Simulation summary

According to r2SCAN, CuAl$_{3}$O$_{6}$ in R$\bar{3}$, #148 has a volume of the unit cell (hexagonal axes) of 2093 Å³ and a number of atoms in the cell of 240. According to MACE-MPA-0+D3(BJ) (machine-learned potential), HfZr$_{2}$Se$_{3}$S$_{3}$ in P1, #1 has a unit cell volume (Z = 1) of 207.7 Å³. According to r2SCAN, Ba$_{2}$Sr$_{8}$Mg in P4/mmm, #123 has a cell volume V of 617.5 Å³, a number of formula units Z of 1 and a volume per atom of 56.14 Å³. According to PBE+U, Li$_{3}$Ni$_{3}$VO$_{8}$ in R$\bar{3}$m, #166 has a unit cell volume (hexagonal axes, 45 atoms) of 432.4 Å³ and a volume per atom of 9.610 Å³. At the LDA level, Nb$_{2}$WTiC$_{4}$ in P3m1, #156 shows a volume of the unit cell (Z = 1) of 85.58 Å³ and a volume per atom of 10.70 Å³. At the PBE level, W$_{2}$Co$_{2}$CS in Pmn2$_{1}$, #31 shows a cell volume (12 atoms) of 138.8 Å³ and a volume per atom of 11.57 Å³. At the r2SCAN level, TlY(SO$_{4}$)$_{2}$ in P$\bar{3}$m1, #164 shows a unit cell volume of 205.6 Å³, a number of atoms in the cell of 12 and a volume per atom of 17.13 Å³. At the LDA level, MgPdAgIn in F-43m shows a volume of the unit cell (16 atoms) of 268.7 Å³. At the PBE level, FeCo$_{2}$Ni in P4/mmm, #123 shows a unit cell volume of 44.44 Å³, a number of formula units Z of 1 and a volume per atom of 11.11 Å³. At the PBE+D3(BJ) level, In2SeS in P-6m2 shows a volume of the unit cell (8 atoms) of 221.6 Å³. According to PBEsol, ScTi$_{3}$AsP in Amm2, #38 has a unit cell volume of 378.2 Å³, a number of atoms in the cell of 24 and a volume per atom of 15.76 Å³. At the PBEsol level, Si$_{2}$GeO$_{6}$ in C2, #5 shows a volume of the unit cell (18 atoms) of 235.2 Å³.